Calculated properties

Calculations on H3Pu2Se in P63/mmc with HSE06 hybrid DFT yield a theoretical band gap of 0.8 eV. With r²SCAN+rVV10, we obtain for CaCl4Cs2 in I4/mmm a theoretical band gap of 5.8 eV. Calculations on BaF8Sr2 in Immm with HSE06 hybrid DFT yield a theoretical band gap of 0.0 eV. With GW (G₀W₀@PBE), we obtain for delafossite CuO2Y in R-3m (-2.4% biaxial strain in the (10-10) plane) a theoretical band gap of 3.6 eV. Experiment gives unstrained CuO2Y (phase not stated) an optical gap of 3.5 eV.